| Compound | Symmetry | Case | Theory | Mean lattice thermal conductivity at 300 K by the Boltzmann equation in r2SCAN, with one element's mass changed [W/(m K)] | Lattice thermal conductivity in its best direction at 300 K by the Boltzmann equation in r2SCAN, with one element's mass changed [W/(m K)] | Lattice thermal conductivity in its worst direction at 300 K by the Boltzmann equation in r2SCAN, with one element's mass changed [W/(m K)] | Ratio of the best direction's lattice thermal conductivity to the worst's at 300 K by the Boltzmann equation in r2SCAN, with one element's mass changed | Mean lattice thermal conductivity with one isotope of each element at 300 K by the Boltzmann equation in r2SCAN, with one element's mass changed [W/(m K)] | Mean width of the phonons, as a share of their frequency, at 300 K by the Boltzmann equation in r2SCAN, with one element's mass changed [%] |
|---|---|---|---|---|---|---|---|---|---|
| Bi₃Cu₉Cd₃SnS₁₃ | R3 | temperature: 300, mass of: Bi, mass: 121.8 | Boltzmann equation in r2SCAN, with Bi's mass set to 121.8 | 0.84 | 0.85 | 0.84 | 1.01 | 0.84 | 4.70 |